DFT results

crystal	symmetry	functional	result
ScCdInO$_{4}$	R3m, #160	r2SCAN meta-GGA	unit-cell volume (hexagonal axes, 21 atoms) 288.2 Å³
Ag3VO4	R3m	r2SCAN+rVV10	unit-cell volume (hexagonal axes, Z = 3) 325.0 Å³
PrPa2O6	P-3m1	r2SCAN meta-GGA	unit-cell volume (9 atoms) 125.1 Å³; volume per atom 13.90 Å³
Hf2Zr3CN4	R-3m	PET-MAD-S 1.6 (machine-learned potential)	unit-cell volume (hexagonal axes, 30 atoms) 364.0 Å³
BiFeO3	P41	r2SCAN+U	unit-cell volume (20 atoms) 271.8 Å³; volume per atom 13.59 Å³
ordered ZnGeP$_{1.5}$Sb$_{0.5}$	C2, #5	HSE06 hybrid DFT	unit-cell volume (16 atoms) 352.2 Å³
Pb2TiSnO6	Pmm2	MACE-MPA-0 (machine-learned potential)	unit-cell volume 137.3 Å³; number of formula units Z 1; volume per atom 13.73 Å³
Y6GaC2Pb	P4/mmm	PET-OMAD-S (machine-learned potential)	unit-cell volume (Z = 1) 225.5 Å³; volume per atom 22.55 Å³
ordered Sn$_{0.5}$Ge$_{0.25}$Si$_{0.25}$	P$\bar{4}$m2, #115	PET-MAD-S 1.6 (machine-learned potential)	unit-cell volume (4 atoms) 112.7 Å³
Al$_{2}$NP	R3m, #160	PW91	unit-cell volume (hexagonal axes) 186.0 Å³; number of atoms in the cell 12
Au$_{3}$Zn	Pm$\bar{3}$m, #221	r2SCAN meta-GGA	unit-cell volume 66.64 Å³; number of formula units Z 1; volume per atom 16.66 Å³
fluorite-type tin dioxide	-	PET-OMat-S (machine-learned potential)	unit-cell volume 136.5 Å³; number of atoms in the cell 12
Ti$_{4}$C$_{2}$AsP	P$\bar{6}$m2, #187	r2SCAN meta-GGA	unit-cell volume (8 atoms) 103.5 Å³; volume per atom 12.93 Å³
CdSnBiSb	I212121	GGA-PBEsol	unit-cell volume 572.2 Å³; number of atoms in the cell 16; volume per atom 35.76 Å³
AgInZnSiTe$_{4}$	I$\bar{4}$, #82	PET-MAD-S 1.6 (machine-learned potential)	unit-cell volume 531.6 Å³; number of formula units Z 2
Ca$_{5}$PtSi$_{2}$	I4/mcm, #140	GGA-PBEsol	unit-cell volume 781.8 Å³; number of formula units Z 4; volume per atom 24.43 Å³
ScTiTaO6	P-31c	SevenNet-0 (machine-learned potential)	unit-cell volume 209.7 Å³; number of formula units Z 2
ordered BeHgS$_{0.5}$Te$_{1.5}$	Pmm2, #25	r2SCAN meta-GGA	unit-cell volume 209.7 Å³; number of atoms in the cell 8; volume per atom 26.21 Å³
TaZrTi$_{2}$N$_{4}$	Pmm2, #25	r2SCAN meta-GGA	unit-cell volume 83.36 Å³; number of formula units Z 1
Bi2Pd	I4/mmm	optB88-vdW	unit-cell volume (6 atoms) 155.3 Å³
Ca2CuSi	Fm-3m	r2SCAN meta-GGA	unit-cell volume 357.2 Å³; number of formula units Z 4
PtPd$_{2}$Au	R$\bar{3}$m, #166	GGA-PBEsol	unit-cell volume (hexagonal axes, Z = 3) 182.8 Å³
Ca$_{2}$CuZn$_{7}$	P$\bar{4}$m2, #115	r2SCAN meta-GGA	unit-cell volume 181.7 Å³; number of formula units Z 1; volume per atom 18.17 Å³
CdInBr$_{3}$	Pnma, #62	MACE-MPA-0 (machine-learned potential)	unit-cell volume 660.1 Å³; number of atoms in the cell 20